Computed values

Formula  Symmetry  Functional  Remark  Result
Sc4ON3  Cmmm  r²SCAN  -  total magnetic moment 0.00 μB per formula unit
SrGa2O(BO3)2  R-3c  r2SCAN+rVV10  -  total magnetic moment 0.00 μB/formula unit
sodium cobalt chloride (NaCoCl3)  Cmcm  PBE+U  another spin order may be lower  M_tot per f.u. 3.0 μB
LiMg2Ga2  P4/m  r²SCAN  -  magnetic moment per formula unit 0.00 μB
yttrium iron silicide (Y2Fe3Si)  P63/mmc  HISS  other calculations of this phase find no net moment  magnetic moment per formula unit 6.91 μB
C10H10Cl5FeN2  Ama2  r2SCAN+rVV10  -  total magnetic moment 0.00 μB per formula unit
RuCo5  P-62m  r2SCAN+rVV10  another spin order may be lower  total spin moment per formula unit 10.00 μB
lanthanum nickel hydride (LaNi2H6)  P6/mmm  r²SCAN  -  total spin moment 0.00 μB per formula unit